Computed values

r2SCAN predicts that BaPd2Au10 (Fmmm) has an EFG Vzz (Ba) of -1.73 ×10²¹ V/m², an asymmetry parameter of the electric field gradient at Ba of 0.01, an abs(CQ) for Ba of 9.85 MHz, a Ba NQR frequency ν_NQR (highest line) of 4.93 MHz, an EFG Vzz (Pd) of -5.70 ×10²¹ V/m² and an asymmetry parameter of the electric field gradient at Pd of 0.73.
r²SCAN+U predicts that Sr12Mn6O23 (P-1) has an effective mass of holes in a direction inclined at 2° to [1−11] of 2.5 m0 and an effective mass of holes in a direction inclined at 12° to [11−1] of 28 m0.
r²SCAN+rVV10 predicts that C9H13EuN4O9 (P-1) has an average volume of europium atoms by Bader partitioning of 14.9 Å^3, an average volume of carbon atoms by Bader partitioning of 8.2 Å^3, an average volume of oxygen atoms by Bader partitioning of 15.9 Å^3, an average volume of nitrogen atoms by Bader partitioning of 12.6 Å^3 and an average volume of hydrogen atoms by Bader partitioning of 2.7 Å^3.
r²SCAN+rVV10 gives KTlO (C2/m) a shortest Tl–O distance of 2.33 Å and a shortest K–O distance of 2.65 Å.
r²SCAN+D4 predicts that Hg(NO3)2 (Ccce) has a density ρ of 5.48 g/cm3. In experiments on Hg(NO3)2 (phase not stated), the density is 4.3 g/cm³ (298 K).
r2SCAN predicts that a random solid solution of (InxAl1−x)2O3 (x = 0.25) (R-3c) has an atomic volume of 9.5 Å^3/atom.
r2SCAN predicts that CsBiO2 (C2/c) has a κL along a at 300 K (BTE, r2SCAN) of 1.29 W/(m·K), a lattice thermal conductivity along the b axis at 300 K (BTE, r2SCAN) of 0.58 W/(m·K), a lattice contribution to the c-axis thermal conductivity at 300 K from Boltzmann transport theory at the r2SCAN level of 2.27 W/(m·K), a cutoff MFP giving half of the total lattice thermal conductivity at 300 K by the BTE with the r2SCAN meta-GGA of 12.2 nm, an isotope-pure κph at T = 300 K, averaged over directions (BTE, r2SCAN) of 1.35 W/(m·K) and a 4-phonon to total scattering rate ratio for heat-carrying modes (phonon BTE, r2SCAN, 300 K) of 16.9 %.
r²SCAN shifted to the HSE06 gap gives Ba2Sc2(B2O5)(BO3)2 (C2/c) a static index of refraction (electronic only) of 1.76, a high-frequency dielectric constant ε∞ of 3.09, a n at 589 nm of 1.78, a birefringence Δn at long wavelengths of 0.028, a Δn(589 nm) of 0.030 and an Abbe number (νd) of 55.